{"compound": "Bi₆O₁₆TiV₂", "space_group": "C2", "method": "DFT-r2SCAN", "calculated smallest direct gap including spin–orbit coupling (SOC) [eV]": 2.56}
{"compound": "Bi₂Ca₂SeSr₂", "space_group": "I4/mmm", "method": "r2SCAN+rVV10", "calculated smallest direct gap including spin–orbit coupling (SOC) [eV]": 0.54}
{"compound": "SeTe₂", "space_group": "P6₃mc", "method": "r2SCAN+rVV10", "calculated smallest direct gap including spin–orbit coupling (SOC) [eV]": 0.40}
{"compound": "Ca₂Cl₅I₂Rb₃", "space_group": "I4/mmm", "method": "r2SCAN+rVV10", "calculated smallest direct gap including spin–orbit coupling (SOC) [eV]": 4.50}